DFT results

- half-Heusler CoSbZr: optB86b-vdW modulus of elasticity in shear (isotropic) 80.6 GPa, Young's modulus (isotropic average) 204 GPa, Poisson coefficient ν in the isotropic approximation 0.262, elastic constant C11 279 GPa, elastic constant C12 74.4 GPa, elastic constant C13 74.4 GPa; vs expt.: Young's modulus 207 GPa (half-Heusler, polycrystal, spark plasma sintered, PEM)
- CeS in Fm-3m: optB86b-vdW modulus of elasticity in shear (isotropic) 54.1 GPa, Young's modulus (isotropic average) 136 GPa, Poisson coefficient ν in the isotropic approximation 0.258, elastic constant C11 257 GPa, elastic constant C12 12.1 GPa, elastic constant C13 12.1 GPa